We ran TM on Mo1 V4 (space group R-3m) (under an applied pressure of 16 GPa) and found that its density of states within about 0.2 eV of the Fermi level is 1.304 states/eV per atom.

When the Co1 Ni1 Si2(100) surface (space group P21) (13.2 Å thick) is calculated with DFT (LDA), the density of states within about 0.2 eV of the Fermi level is 0.335 states/eV per atom.

We ran r2SCAN+D3(BJ) on S1 Sc2 (space group P4/nmm) and found that its density of states within about 0.2 eV of the Fermi level is 0.677 states/eV per atom.

We ran DFT (r2SCAN) on the In1 Pd2 Sb1(001) surface (space group P21/c) (9.2 Å thick) and found that its density of states within about 0.2 eV of the Fermi level is 0.372 states/eV per atom.

We ran hybrid DFT (HSE06) on Cu1 Pt4 (space group I4/m) and found that its density of states within about 0.2 eV of the Fermi level is 0.667 states/eV per atom.

We ran DFT (r2SCAN) on Ti3SiGe4 (space group Amm2) (on the lattice of Sn3SiGe4) and found that its density of states within about 0.2 eV of the Fermi level is 0.775 states/eV per atom.

We ran TASK on Al8 Ir1 (space group I4/mmm) (-2.25% equibiaxial strain in (110), other strain components zero) and found that its density of states within about 0.2 eV of the Fermi level is 0.372 states/eV per atom.

We ran mBEEF on C1 Sb1 Ti2 (space group P63/mmc) and found that its density of states within about 0.2 eV of the Fermi level is 0.629 states/eV per atom.

We ran DFT (PBEsol) on NbMo3 (space group Immm) (at 8 GPa) and found that its density of states within about 0.2 eV of the Fermi level is 0.498 states/eV per atom and its mean Fermi velocity is 7.634 10⁵ m/s.

When Ag6 Rh1 (space group I4/mmm) is calculated with DFT (r2SCAN), the density of states within about 0.2 eV of the Fermi level is 0.465 states/eV per atom, the spin polarisation near the Fermi level is -39.52 % and the largest spin moment on one atom is 0.756 μB.

We ran DFT (r2SCAN) on B2 Fe3 (space group P4/mbm) (under an applied pressure of 1.5 GPa) and found that its density of states within about 0.2 eV of the Fermi level is 0.415 states/eV per atom, its spin polarisation near the Fermi level is -23.87 % and its largest spin moment on one atom is 2.569 μB.

We ran DFT (LDA) on Ge1 Pb2 Sn2 (space group R-3m) and found that its density of states within about 0.2 eV of the Fermi level is 0.154 states/eV per atom.

When Fe1 Ga1 Rh1 Ru1 (space group F-43m) is calculated with DFT (PBEsol), the density of states within about 0.2 eV of the Fermi level is 0.556 states/eV per atom, the mean Fermi velocity is 3.284 10⁵ m/s, the spin polarisation near the Fermi level is 70.17 %, the shear modulus (Hill average) is 105.7 GPa, the Young's modulus (Hill average) is 275.5 GPa and the elastic constant C11 is 333.8 GPa.

We ran MS2 on Ti4AlC2As (space group P-6m2) and found that its density of states within about 0.2 eV of the Fermi level is 0.540 states/eV per atom.

We ran hybrid DFT (HSE06) on Al1 C1 Fe1 Sc2 (space group P4/mmm) (under an applied pressure of 9 GPa) and found that its density of states within about 0.2 eV of the Fermi level is 0.302 states/eV per atom.

When Cr1 N1 Ti1 (space group P4/nmm) is calculated with MS1, the density of states within about 0.2 eV of the Fermi level is 0.581 states/eV per atom.

We ran DFT (PBEsol) on PtCoNi2Al4 (space group Amm2) and found that its density of states within about 0.2 eV of the Fermi level is 0.466 states/eV per atom, its spin polarisation near the Fermi level is -4.43 % and its largest spin moment on one atom is 0.387 μB.

When As1 Hg2 Sb3 Sn2 (space group C2) is calculated with DFT (r2SCAN), the density of states within about 0.2 eV of the Fermi level is 0.038 states/eV per atom.

When Zr4PbSiN2 (space group P2/m) is calculated with DFT (r2SCAN), the density of states within about 0.2 eV of the Fermi level is 0.384 states/eV per atom, the shear modulus (Hill average) is 64.04 GPa, the Young's modulus (Hill average) is 167.7 GPa, the Poisson's ratio (Hill average) is 0.309, the longitudinal speed of sound in a polycrystal is 5.490 km/s and the transverse speed of sound in a polycrystal is 2.887 km/s.

We ran BEEF-vdW on In4 S1 Te5 (space group C2/m) and found that its density of states within about 0.2 eV of the Fermi level is 0.424 states/eV per atom.

We ran BEEF-vdW on N1 Zn1 Zr3 (space group Cmcm) and found that its density of states within about 0.2 eV of the Fermi level is 0.693 states/eV per atom.

We ran DFT (PBEsol) on Hf3 Si4 V1 (space group Pmmm) and found that its density of states within about 0.2 eV of the Fermi level is 0.564 states/eV per atom.

When C1 N1 Nb1 V1 (space group C2/m) (under an applied pressure of 6 GPa) is calculated with DFT (LDA), the density of states within about 0.2 eV of the Fermi level is 0.389 states/eV per atom.

We ran DFT (PBEsol) on As1 Bi1 Ga2 (space group R3m) and found that its density of states within about 0.2 eV of the Fermi level is 0.120 states/eV per atom, its shear modulus (Hill average) is 25.62 GPa, its Young's modulus (Hill average) is 65.93 GPa, its elastic constant C11 is 87.56 GPa, its elastic constant C12 is 36.26 GPa and its elastic constant C13 is 29.33 GPa.

We ran PBEsol+SOC on Sn2GePb5 (space group Pm) and found that its density of states within about 0.2 eV of the Fermi level is 0.168 states/eV per atom.

We ran DFT (LDA) on YPd5Al2 (space group I4/mmm) and found that its density of states within about 0.2 eV of the Fermi level is 0.271 states/eV per atom.

When TaTiSi2 (space group Pmn21) is calculated with hybrid DFT (HSE06), the density of states within about 0.2 eV of the Fermi level is 0.377 states/eV per atom.

We ran DFT (r2SCAN) on AlNi5 (space group Cmmm) and found that its density of states within about 0.2 eV of the Fermi level is 0.753 states/eV per atom, its spin polarisation near the Fermi level is -51.98 % and its largest spin moment on one atom is 0.527 μB.

When Ag7Al3 (space group P-1) is calculated with DFT (PBEsol) (remark: doubtful), the density of states within about 0.2 eV of the Fermi level is 0.237 states/eV per atom.

We ran hybrid DFT (HSE06) on AlYPd2 (space group P4/mmm) (remark: doubtful) and found that its density of states within about 0.2 eV of the Fermi level is 0.369 states/eV per atom and its mean Fermi velocity is 7.118 10⁵ m/s.

When Ca1 Ir1 Ru1 Si2 (space group I-4m2) (in the CaIrRuGe2 lattice) is calculated with DFT (PBEsol), the density of states within about 0.2 eV of the Fermi level is 0.491 states/eV per atom.

We ran DFT (PBEsol) on Eu1 O6 Sr1 Ti2 (space group I-42m) (+1.5% equibiaxial strain in (001), other strain components zero) and found that its density of states within about 0.2 eV of the Fermi level is 1.114 states/eV per atom, its spin polarisation near the Fermi level is 87.39 %, its largest spin moment on one atom is 6.441 μB, its energy relative to the unstrained cell is 6.080 meV/atom and its mean in-plane stress, positive in tension is 5.808 GPa.